LiBF4 [P3121] by r2SCAN => specific isochoric heat capacity cv at T = 298 K 1.08 J g⁻¹ K⁻¹
CaB2N2H10 [C2] by r2SCAN+rVV10 => specific isochoric heat capacity cv at T = 298 K 1.44 J g⁻¹ K⁻¹
Cu3(AsO4)2 [P-1] by r2SCAN => specific isochoric heat capacity cv at T = 298 K 0.509 J g⁻¹ K⁻¹
BaTiTeO6 [P312] by r2SCAN => specific isochoric heat capacity cv at T = 298 K 0.409 J g⁻¹ K⁻¹
MgNiSnO4 [Imma] by r2SCAN+U => specific isochoric heat capacity cv at T = 298 K 0.496 J g⁻¹ K⁻¹
BaMo(BO3)2 [P-1] by r2SCAN+U => specific isochoric heat capacity cv at T = 298 K 0.463 J g⁻¹ K⁻¹
La2Si2O7 [P21/c] by r2SCAN => specific isochoric heat capacity cv at T = 298 K 0.436 J g⁻¹ K⁻¹
C2H5CdN3O5S [P-1] by r2SCAN+rVV10 => specific isochoric heat capacity cv at T = 298 K 0.688 J g⁻¹ K⁻¹
NaScCl4 [Pbcn] by r2SCAN+rVV10 => specific isochoric heat capacity cv at T = 298 K 0.665 J g⁻¹ K⁻¹
Sr3VO6 [Cmc21] by r2SCAN => specific isochoric heat capacity cv at T = 298 K 0.493 J g⁻¹ K⁻¹
Li2CdSiO4 [Pnma] by r2SCAN => specific isochoric heat capacity cv at T = 298 K 0.632 J g⁻¹ K⁻¹
Mg5CdS6 [C2/m] by r2SCAN => specific isochoric heat capacity cv at T = 298 K 0.640 J g⁻¹ K⁻¹
CaSn2F6 [C2/c] by r2SCAN => specific isochoric heat capacity cv at T = 298 K 0.512 J g⁻¹ K⁻¹
WOF4 [I4] by r2SCAN+rVV10 => specific isochoric heat capacity cv at T = 298 K 0.416 J g⁻¹ K⁻¹
AgZnAsS3 [Cc] by r2SCAN => specific isochoric heat capacity cv at T = 298 K 0.400 J g⁻¹ K⁻¹
BiNiO3 [P-1] by r2SCAN+U => specific isochoric heat capacity cv at T = 298 K 0.322 J g⁻¹ K⁻¹